- Nb3TiN4 (space group P-6m2): PET-MAD-S 1.6 (machine-learned potential) unit cell volume (8 atoms) 85.08 Å³, volume per atom 10.63 Å³
- NbRu (space group Cmmm, #65): PBEsol volume of the conventional unit cell 61.62 Å³, number of formula units Z 2
- SiSe2 (space group P-3m1, #164): rev-vdW-DF2 volume of the conventional unit cell (Z = 1) 65.42 Å³, volume per atom 21.81 Å³
- ordered Cd0.25Zn0.75Te (space group Pmm2, #25): MACE-MPA-0 (machine-learned potential) volume of the conventional unit cell 251.8 Å³, number of atoms in the cell 8, volume per atom 31.47 Å³
- rock-salt LiCl (space group Fm-3m, #225): r2SCAN+D3(BJ) cell volume 127.5 Å³, number of atoms in the cell 8
- ScAuCd (space group P4/mmm, #123): PET-OMat-S (machine-learned potential) volume of the conventional unit cell (6 atoms) 120.7 Å³
- VNi2Ga (space group P4/mmm, #123): PET-OMat-S (machine-learned potential) cell volume (Z = 1) 48.41 Å³
- SnSi11 (space group P3m1, #156): r²SCAN unit cell volume 254.5 Å³, number of atoms in the cell 12
- Y3Pd2Al (space group P4/mmm): PET-OMat-S (machine-learned potential) volume of the unit cell (6 atoms) 134.5 Å³, volume per atom 22.41 Å³
- Ti2CuAl (space group Pmmm, #47): EAM (force field) (remark: doubtful: it relaxed to a cell whose proportions differ from the given one's by over 8%) volume of the conventional unit cell 129.1 Å³, number of formula units Z 2, volume per atom 16.13 Å³
- VGeSb (space group I4mm): PBEsol unit cell volume (Z = 2) 100.6 Å³
- WRuN (space group P4/nmm, #129): PBEsol unit cell volume 68.08 Å³, number of formula units Z 2
- ordered Mg0.5Hg0.5Te (space group Pmn21, #31): SevenNet-l3i5 (machine-learned potential) conventional cell volume (8 atoms) 264.4 Å³
- Rb2GeAs2 (space group Ibam, #72): PBEsol volume of the unit cell (20 atoms) 657.0 Å³, volume per atom 32.85 Å³
- cubic BaCl2 (space group Fm-3m, #225): PBEsol cell volume V 377.3 Å³, number of atoms in the cell 12
- Ac2MgHfO6 (space group P21/c, #14): PBEsol unit-cell volume (20 atoms) 269.4 Å³